Calculated properties

Calculations on VWCrRh9 (R3m) with r2SCAN meta-GGA yield an absolute local spin moment on V including SOC of 0.31 Bohr magnetons, an absolute local spin moment on Cr including SOC of 2.70 Bohr magnetons and a total spin magnetic moment with spin-orbit coupling of 1.72 μB per formula unit. With PBE0, we obtain for W_In in bixbyite indium sesquioxide (Ia-3, No. 206) (remark: at or just beyond a band edge in HSE06) a (+3/+2) defect level above the top of the valence band of 3.00 eV and a (+3/+2) defect level below the bottom of the conduction band of 0.31 eV. Calculations on CoNi7Si2 (I4/mmm, No. 139) with DFT (PBEsol) (remark: not the ground state) yield a net magnetization of 0.31 μB per atom. With r2SCAN meta-GGA, we obtain for Mg3InSn (P21/m, No. 11) a density of states at the Fermi energy of 0.37 per eV per atom.